Sr<sub>2</sub>NaLaIr (P4/mmm, No. 123) | BLYP | conventional cell volume (5 atoms): 204.1 Å³ | volume per atom: 40.82 Å³